Simulation summary

r2SCAN+U+rVV10 predicts that dimanganese trioxide (Mn<sub>2</sub>O<sub>3</sub>) in P2<sub>1</sub>/c has a magnetic moment of 0.00 μB per formula unit. DFT-r2SCAN predicts that Cs3RbSn4 in P21/m has a magnetic moment of 0.00 μB per formula unit. DFT-r2SCAN predicts that β-lead monoxide has a magnetic moment of 0.00 μB per formula unit. mBEEF gives spinel MgV2O4 in Fd-3m (remark: not the ground state) a magnetic moment of 4.00 μB per formula unit.